DFT results

monoclinic C2ZnN2S2 [P21/c] | PBEsol+D3(BJ)+U | CBM effective mass: 0.99 mₑ